{"compound": "Mg3In4Ga", "space_group": "I4/mmm", "method": "r²SCAN", "cell volume V (Z = 2) [Å³]": 360.6, "volume per atom [Å³]": 22.54}